LaSc3ZrSe8 (space group R-3m) by a learned potential, quasi-harmonic to first order, on a structure that the potential relaxed and DFT didn't -> coefficient of linear thermal expansion parallel to c at room temperature (machine learning force field) 5.6 ppm/°C
Li-Rh-Ga compound Li2RhGa (space group F-43m, #216) by a learned potential, quasi-harmonic to first order, on a structure that the potential relaxed and DFT didn't -> coefficient of linear thermal expansion parallel to c at room temperature (machine learning force field) 15.2 ppm/°C
Hf-V-Co compound HfVCo (space group Imma, #74) by a learned potential, quasi-harmonic to first order, on a structure that the potential relaxed and DFT didn't -> coefficient of linear thermal expansion parallel to c at room temperature (machine learning force field) 9.1 ppm/°C